First-principles data

CuCoB2O5 in P-1, #2 / r2SCAN+U / unit-cell volume: 175.7 Å³ / number of formula units Z: 2 / volume per atom: 9.760 Å³
MoRu2Ni in Imm2, #44 / DFT-PBEsol / unit-cell volume (Z = 2): 105.0 Å³
NbMoAl10 in P312, #149 / PET-OMat-S (machine-learned potential) / unit-cell volume: 189.7 Å³ / number of formula units Z: 1
D022 tantalum trialuminide / OFR2 / unit-cell volume (8 atoms): 124.1 Å³
CuPt-ordered In2PAs in R3m / DFT-PBEsol / unit-cell volume (hexagonal axes): 321.5 Å³ / number of formula units Z: 3 / volume per atom: 26.80 Å³
Li2Mg3H8 in Cmce, #64 / DFT-r2SCAN / unit-cell volume (52 atoms): 548.6 Å³ / volume per atom: 10.55 Å³
Hg4Zn2S3Te3 in Pm / PET-OMAD-S (machine-learned potential) / unit-cell volume (12 atoms): 328.1 Å³
ScAlN2 in P4/mmm, #123 / DFT-PBEsol / unit-cell volume: 39.79 Å³ / number of formula units Z: 1
Mg3CuN in Pm-3m, #221 / DFT-PBEsol / unit-cell volume: 74.08 Å³ / number of atoms in the cell: 5 / volume per atom: 14.82 Å³
TaTi2N3 in Amm2, #38 / DFT-HSE06 / unit-cell volume (Z = 2): 119.8 Å³
ZrTa3N6 in Pmc21, #26 / DFT-r2SCAN / unit-cell volume (20 atoms): 204.8 Å³
RbSnInCl6 in P312, #149 / optPBE-vdW / unit-cell volume (9 atoms): 300.0 Å³